Within HSE06+BSE, K2GeCl6 in I4/m is found to have a binding energy of the lowest zero-momentum exciton of 1.370 eV.